EuCu2Ge2 (Fmmm) by SevenNet-l3i5 (machine-learned potential) => conventional cell volume 361.8 Å³, number of formula units Z 4
Ba2NiN2 (I4/mmm, tetragonal) by DFT (PBEsol) => unit cell volume 206.4 Å³, number of atoms in the cell 10
ordered Hf0.5Ti0.5O2 (P-421m, tetragonal) by PET-MAD-S 1.6 (machine-learned potential) => volume of the conventional unit cell 137.5 Å³, number of atoms in the cell 12
NaTlI2 (R-3m, rhombohedral) by r2SCAN+rVV10 => conventional cell volume (hexagonal axes, Z = 3) 447.6 Å³, volume per atom 37.30 Å³
K2MnHgCl6 (P-1) by PET-OMat-S (machine-learned potential) (remark: not the ground state) => conventional cell volume (10 atoms) 274.1 Å³
Pd2Si (P-62m) by SevenNet-0 (machine-learned potential) => volume of the conventional unit cell (9 atoms) 131.5 Å³
ordered AlP0.5As0.25Sb0.25 (R3m, rhombohedral) by PET-OMat-S (machine-learned potential) => unit cell volume (hexagonal axes, 24 atoms) 566.8 Å³
Ru3VO6 (R3, rhombohedral) by CHGNet 0.3.0 (machine-learned potential) => unit-cell volume (hexagonal axes) 317.6 Å³, number of formula units Z 3
TlF (Pm-3m, cubic) by WC => volume of the conventional unit cell (Z = 1) 36.25 Å³, volume per atom 18.13 Å³
ordered Si0.5Ge0.5O2 (C2, monoclinic) by r2SCAN meta-GGA => conventional cell volume (36 atoms) 494.7 Å³
MnSiO3 (P21/c, monoclinic) by r2SCAN+rVV10 => conventional cell volume (Z = 8) 451.2 Å³
Rb4BiGa(IO3)10 (C2) by r2SCANh => volume of the conventional unit cell (92 atoms) 1609 Å³